Simulation summary

We ran DFT-PBEsol on zinc-blende CdTe in F-43m (at 1.5 GPa) and found that its Δn (ne − no) is 0.000.